DFT results

tetragonal Ta4RhSi in I422 was studied in SOGGA11, where its near-Fermi-level density of states (DOS, window half-width ≈ 0.2 eV) equals 0.839 states/eV per atom. Within HSEsol+SOC, hexagonal AuIn in P63/mmc is found to have a near-Fermi-level density of states (DOS, window half-width ≈ 0.2 eV) of 0.375 states/eV per atom and a Fermi-surface average of vF of 11.25 10⁵ m/s. Within mBEEF, hexagonal Pt5In in P-62m ((0001)-plane biaxial strain: +1.6%, cell clamped out of plane) is found to have a near-Fermi-level density of states (DOS, window half-width ≈ 0.2 eV) of 1.104 states/eV per atom, a ΔE vs. the undeformed cell of 11.93 meV/atom and a mean in-plane stress (negative in compression) of 7.284 GPa. Within GGA-PBEsol, orthorhombic AlBAsSb in Pmm2 is found to have a near-Fermi-level density of states (DOS, window half-width ≈ 0.2 eV) of 0.075 states/eV per atom, a G_Hill of 47.94 GPa, a Young's modulus (Voigt–Reuss–Hill average) of 120.0 GPa, a Poisson's ratio (Hill) of 0.252, an empirical Vickers hardness estimate of 7.239 GPa and a longitudinal wave velocity of the polycrystalline aggregate of 5.515 km/s. tetragonal MgRu2Al3(101) surface in P4/mmm (d_slab = 11.7 Å) was studied in HISS, where its near-Fermi-level density of states (DOS, window half-width ≈ 0.2 eV) equals 0.246 states/eV per atom. Within r²SCAN, tetragonal Zr2O in P42/mnm is found to have a near-Fermi-level density of states (DOS, window half-width ≈ 0.2 eV) of 0.472 states/eV per atom, a Drude ħω_p (rms average over x, y and z) of 3.971 eV, an ab-plane unscreened plasma frequency of 3.962 eV, a bare c-axis plasma frequency ωp,c of 3.990 eV, a directionally averaged resistivity–mean free path product of 14.71 10⁻¹⁶ Ω m² and a (ρλ)_ab of 14.91 10⁻¹⁶ Ω m². Within LDA, tetragonal LaAgSb2 in P4/nmm is found to have a near-Fermi-level density of states (DOS, window half-width ≈ 0.2 eV) of 0.232 states/eV per atom. Within GGA-PBEsol, monoclinic Y4AsP2Se in P2/m is found to have a near-Fermi-level density of states (DOS, window half-width ≈ 0.2 eV) of 0.209 states/eV per atom, a G_Hill of 59.97 GPa, a Young's modulus (Voigt–Reuss–Hill average) of 147.0 GPa, a Poisson's ratio (Hill) of 0.225, a longitudinal wave velocity of the polycrystalline aggregate of 5.686 km/s and a polycrystalline transverse sound velocity of 3.387 km/s. Within LDA, cubic CsNaLaRuO6 in F-43m is found to have a near-Fermi-level density of states (DOS, window half-width ≈ 0.2 eV) of 0.507 states/eV per atom. monoclinic ZrVSe4 in C2/m was studied in r²SCAN, where its near-Fermi-level density of states (DOS, window half-width ≈ 0.2 eV) equals 0.344 states/eV per atom, its spin polarization near the Fermi level equals 63.03 % and its maximum atom-resolved spin moment equals 1.452 Bohr magnetons. Within MS-B86bl, Zr4GeSi in I422 (-4.5% biaxial strain in the (100) plane, other dimensions held) is found to have a near-Fermi-level density of states (DOS, window half-width ≈ 0.2 eV) of 0.443 states/eV per atom, a ΔE vs. the undeformed cell of 85.03 meV/atom and a mean in-plane stress (negative in compression) of -16.91 GPa. Within r²SCAN, rhombohedral PtCu3Al3 in R3m is found to have a near-Fermi-level density of states (DOS, window half-width ≈ 0.2 eV) of 0.319 states/eV per atom. MoAs in P-6m2 was studied in r²SCAN, where its near-Fermi-level density of states (DOS, window half-width ≈ 0.2 eV) equals 0.429 states/eV per atom, its Fermi-surface average of vF equals 5.654 10⁵ m/s, its Drude ħω_p (rms average over x, y and z) equals 4.968 eV, its ab-plane unscreened plasma frequency equals 4.692 eV, its bare c-axis plasma frequency ωp,c equals 5.479 eV and its directionally averaged resistivity–mean free path product equals 12.83 10⁻¹⁶ Ω m². trigonal Ga3AlN2P2 in P3m1 (+1.5% strain along the [11-20] axis, no transverse cell relaxation) was studied in vdW-DF-C09, where its near-Fermi-level density of states (DOS, window half-width ≈ 0.2 eV) equals 0.088 states/eV per atom. Within r²SCAN, tetragonal Cu3AlS4 in I-42m (+2.25% strain along the [001] axis, no transverse cell relaxation) is found to have a near-Fermi-level density of states (DOS, window half-width ≈ 0.2 eV) of 0.709 states/eV per atom, a ΔE vs. the undeformed cell of 3.220 meV/atom and a stress along the uniaxial loading direction (positive for tension) of 2.549 GPa. Within AM05, trigonal LaZrCu2Sb2 in P-3m1 (remark: doubtful: the average over energy may be far from the value at the Fermi level itself, and can even change the other way) is found to have a near-Fermi-level density of states (DOS, window half-width ≈ 0.2 eV) of 0.437 states/eV per atom.